First-principles data

As1 Li1 O6 Te1 (space group P312, #149) | r2SCAN+rVV10 | volumetric mass density 5.15 g/cm³ | energy above the lowest-energy combination of other phases 2 meV per atom | atomisation energy per atom 4.13 eV/atom
Hf1 In4 Pa2 (space group P4/mbm, #127) | r2SCAN (remark: the magnetic order is undecided) | net magnetization 0.0 μ_B/atom
wurtzite CdO (space group P63mc) | HSE06 | calculated band gap 1.1 eV [experimental value: CdO (Fm-3m): optical gap 2.29 eV (polycrystal, direct, Burstein-shifted, electron concentration 0.9 to 1.6e20 cm-3, photocurrent quantum yield spectra)]
copper, +1% [111] uniaxial strain | PBE | electronic DOS in a window of about ±0.2 eV centered on the Fermi energy 0.293 states/eV per atom | average vF 11.26 10⁵ m/s | directionally averaged bare plasma frequency 9.077 eV | unscreened plasma energy in the basal plane 9.086 eV | unscreened plasma frequency along c 9.061 eV | bulk resistivity × MFP, directional mean 6.773 10⁻¹⁶ Ω m² [experimental value: unstrained Cu (Fm-3m): plasma energy 9.3 eV (bulk, Drude parameter), plasma energy 9.04 eV (unscreened Drude value), plasma energy 9.3 eV (bulk)]